orthorhombic TiRu7O16 in #71 was studied in r2SCAN, where its total spin moment equals 1.96 μB per formula unit.
Within r2SCAN, tetragonal LuYO2Cl2 in #99 is found to have a net magnetic moment of 0.00 μB per formula unit.
Within r2SCAN-L, cubic MgYCo4 in #216 is found to have a net magnetic moment of 4.81 μB/formula unit.
trigonal BaCaAl4Si4O16 in #147 was studied in r2SCAN+rVV10, where its total magnetic moment equals 0.00 μB per formula unit.
tetragonal Ag6MnSe4 in #121 was studied in r2SCAN, where its net moment per formula unit equals 0.00 μB.
orthorhombic Rb2SiP2 in #72 was studied in HSE06, where its M_tot per f.u. equals 0.00 μ_B.
beta-MnO2 in P42/mnm was studied in r2SCAN, where its net magnetic moment equals 0.00 μB per formula unit.
trigonal SrLaCu2Sb2 in #164 was studied in r2SCAN, where its magnetic moment equals 0.00 μB per formula unit.
Within OFR2, cubic TaMn2Si in #225 is found to have a total magnetic moment of 0.99 μB/formula unit.
Within r2SCAN, FeSi-type PtGa is found to have a M_tot per f.u. of 0.00 μ_B.
monoclinic Sr2Fe2Al in #5 was studied in PBE, where its magnetic moment equals 0.00 μB/formula unit.
orthorhombic AgAu2I3 in #20 was studied in r2SCAN+rVV10, where its total magnetic moment equals 0.00 μB/formula unit.